Calculations on antiperovskite Sr3SbN [Pm-3m] (gap: G0W0, wavelength: 193, thickness: 500) with r2SCAN with independent particles and G0W0's gap, at long wavelengths yield a long-wavelength refractive index (IPA) of 2.70 and a long-wavelength birefringence in the independent-particle approximation of 0.000.